crystal	symmetry	functional	g(EF) [per eV per atom]
La₈P₄Se₃	No. 12	r2SCAN+rVV10	0.53